We ran r²SCAN with HSE06 band edges on P on Si's site in Cu2MgSiTeSe3 (Cm) and found that its N_unpaired (q = +1) is 0.00, its N_unpaired (q = 0) is 1 and its N_unpaired (q = -1) is 0.00.
We ran r²SCAN with HSE06 band edges on the H_i defect in orthorhombic Y2WO6 (P2_12_12_1, orthorhombic) and found that its N_unpaired (q = +1) is 0.00, its N_unpaired (q = 0) is 1 and its N_unpaired (q = -1) is 0.00.
When F on O's site in Na4MgTeO6 (C2) (site 4c at 0.24 0.35 0.71) is calculated with r²SCAN with HSE06 band edges, the N_unpaired (q = +1) is 0.00, the N_unpaired (q = 0) is 1 and the N_unpaired (q = -1) is 0.00.
When the Cl_O defect in orthorhombic C6H7BrO3 (P2_12_12_1, orthorhombic) (site 4a at 0.18 0.53 0.74) is calculated with r²SCAN+rVV10 with HSE06 band edges, the N_unpaired (q = +1) is 0.00, the N_unpaired (q = 0) is 1 and the N_unpaired (q = -1) is 0.00.
We ran r²SCAN with HSE06 band edges on the O_i defect in monoclinic AlNbO4 and found that its N_unpaired (q = +1) is 1, its N_unpaired (q = 0) is 0.00, its N_unpaired (q = -1) is 1 and its N_unpaired (q = -2) is 0.00.
When the S_i defect in monoclinic K3VO3S (P2_1/m, monoclinic) is calculated with r²SCAN with HSE06 band edges, the N_unpaired (q = +2) is 0.00, the N_unpaired (q = +1) is 1, the N_unpaired (q = 0) is 0.00, the N_unpaired (q = -1) is 1 and the N_unpaired (q = -2) is 0.00.
We ran r²SCAN with HSE06 band edges on Si on Ti's site in TiSi2O6 (C2/c) and found that its N_unpaired (q = +1) is 1 and its N_unpaired (q = 0) is 0.00.
We ran r²SCAN with HSE06 band edges on the Ge_N defect in spinel Ge3N4 and found that its N_unpaired (q = +3) is 0.00, its N_unpaired (q = 0) is 1 and its N_unpaired (q = -1) is 0.00.
We ran r²SCAN with HSE06 band edges on interstitial Li in α-SrCN2 (Pnma) and found that its N_unpaired (q = +1) is 0.00 and its N_unpaired (q = 0) is 1.
We ran r²SCAN with HSE06 band edges on W vacancy in ZnWO4 (P2/c) (remark: further charges may be stable) and found that its N_unpaired (q = -1) is 1, its N_unpaired (q = -2) is 2, its N_unpaired (q = -3) is 1 and its N_unpaired (q = -6) is 0.00.
We ran r²SCAN+rVV10 with HSE06 band edges on the Se_Cd defect in tetragonal Cd2SeS (P-4m2, tetragonal) (remark: further charges may be stable) and found that its N_unpaired (q = +2) is 0.00, its N_unpaired (q = +1) is 1 and its N_unpaired (q = 0) is 0.00.
We ran r²SCAN with HSE06 band edges on the Li_Zn defect in rhombohedral Ba3ZnPtO6 (R-3c, rhombohedral) and found that its N_unpaired (q = 0) is 1 and its N_unpaired (q = -1) is 0.00.
When the Eu_Mg defect in orthorhombic MgSeO3 (Pnma, orthorhombic) is calculated with r²SCAN with HSE06 band edges (remark: further charges may be stable), the N_unpaired (q = +1) is 6, the N_unpaired (q = 0) is 7 and the N_unpaired (q = -2) is 7.
When the Ge_P defect in tetragonal Ca4GeP4 (P4_2/nmc, tetragonal) is calculated with r²SCAN with HSE06 band edges (remark: further charges may be stable), the N_unpaired (q = +3) is 0.00 and the N_unpaired (q = 0) is 1.
When the V_P defect in triclinic RuP3 (P-1, triclinic) (site 2i at 0.16 0.78 0.34) is calculated with r²SCAN with HSE06 band edges (remark: further charges may be stable), the N_unpaired (q = +1) is 0.00, the N_unpaired (q = 0) is 1 and the N_unpaired (q = -1) is 2.
When the F_O defect in hexagonal Sr4Nb2O9 (P6_3/m, hexagonal) (site 6h at 0.45 0.04 0.25) is calculated with r²SCAN with HSE06 band edges, the N_unpaired (q = +1) is 0.00, the N_unpaired (q = 0) is 1 and the N_unpaired (q = -1) is 0.00.
When the Al_Si defect in monoclinic Na2BeSiO4 (P2_1/c, monoclinic) is calculated with r²SCAN with HSE06 band edges (remark: further charges may be stable), the N_unpaired (q = 0) is 1 and the N_unpaired (q = -1) is 0.00.
When the Mg_Al defect in monoclinic AlTaO4 (C2/m, monoclinic) is calculated with r²SCAN with HSE06 band edges, the N_unpaired (q = +1) is 0.00, the N_unpaired (q = 0) is 1 and the N_unpaired (q = -1) is 0.00.
When Li on Be's site in Ag2BeSiSe4 (I-4) is calculated with r²SCAN with HSE06 band edges, the N_unpaired (q = 0) is 1 and the N_unpaired (q = -1) is 0.00.
When the In_C defect in 4H-SiC (P6_3mc, hexagonal) (site 2b at 1/3 2/3 0.44) is calculated with r²SCAN with HSE06 band edges (remark: further charges may be stable), the N_unpaired (q = 0) is 1 and the N_unpaired (q = -1) is 0.00.
We ran r²SCAN with HSE06 band edges on Al on Sn's site in MgSnN2 (Pna21) (remark: further charges may be stable) and found that its N_unpaired (q = 0) is 1 and its N_unpaired (q = -1) is 0.00.
We ran r²SCAN with HSE06 band edges on the Sn_Mg defect in ilmenite-type MgSnO3 (remark: further charges may be stable) and found that its N_unpaired (q = +2) is 0.00 and its N_unpaired (q = +1) is 1.
We ran r²SCAN+rVV10 with HSE06 band edges on the O_i defect in orthorhombic Zn(NH3)CO3 (Pna2_1, orthorhombic) and found that its N_unpaired (q = +1) is 1, its N_unpaired (q = 0) is 0.00, its N_unpaired (q = -1) is 1 and its N_unpaired (q = -2) is 0.00.
When the W_i defect in hexagonal Tb3WO6(BO3) (P6_3, hexagonal) is calculated with r²SCAN with HSE06 band edges (remark: further charges may be stable), the N_unpaired (q = +6) is 0.00, the N_unpaired (q = +5) is 1, the N_unpaired (q = +4) is 0.00, the N_unpaired (q = +3) is 1 and the N_unpaired (q = +1) is 1.
When the N_S defect in triclinic YPSe3S (P-1, triclinic) is calculated with r²SCAN+rVV10 with HSE06 band edges, the N_unpaired (q = +1) is 0.00, the N_unpaired (q = 0) is 1 and the N_unpaired (q = -1) is 0.00.
We ran r²SCAN+rVV10 with HSE06 band edges on the V_Cd defect in orthorhombic CsHoCdTe3 (Cmcm, orthorhombic) and found that its N_unpaired (q = 0) is 0.00, its N_unpaired (q = -1) is 1 and its N_unpaired (q = -2) is 0.00.
We ran r²SCAN+rVV10 with HSE06 band edges on the O_Cl defect in rhombohedral Mg2BrCl3 (R-3m, rhombohedral) and found that its N_unpaired (q = +1) is 0.00, its N_unpaired (q = 0) is 1 and its N_unpaired (q = -1) is 0.00.
We ran r²SCAN with HSE06 band edges on the Mo_V defect in β-AgVO3 (Cm, monoclinic) (site 2a at 0.42 0 0.64) and found that its N_unpaired (q = +1) is 0.00 and its N_unpaired (q = 0) is 1.
We ran r²SCAN with HSE06 band edges on the F_O defect in double perovskite Sr2AlNbO6 (remark: further charges may be stable) and found that its N_unpaired (q = +1) is 0.00 and its N_unpaired (q = 0) is 1.
When the Zr_Y defect in rhombohedral Y3ScO6 (R-3, rhombohedral) is calculated with r²SCAN with HSE06 band edges (remark: further charges may be stable), the N_unpaired (q = +1) is 0.00 and the N_unpaired (q = 0) is 1.
When the V_Tl defect in rhombohedral TlCd(NO2)3 (R3, rhombohedral) is calculated with r²SCAN with HSE06 band edges (remark: further charges may be stable), the N_unpaired (q = 0) is 1 and the N_unpaired (q = -1) is 0.00.
When the Br_Se defect in 2H-MoSe2 (P6_3/mmc, hexagonal) is calculated with r²SCAN+rVV10 with HSE06 band edges (remark: The perfect crystal gains by a distortion that a defect or a carrier set off in another calculation, so it is probably unstable at 0 K, and these numbers are for the undistorted form), the N_unpaired (q = +1) is 0.00, the N_unpaired (q = 0) is 1 and the N_unpaired (q = -1) is 2.